Computed values

r2SCAN predicts that Ni4Pd5 (I4/mmm) has an energy above hull (E_hull) of 38 meV/atom, an atomisation energy per atom of 4.32 eV per atom, a density of states at the Fermi energy of 0.61 per eV per atom, a band value of the electronic specific heat coefficient of 13.05 mJ/(mol K²) and a theoretical density of 10.66 g/cm^3.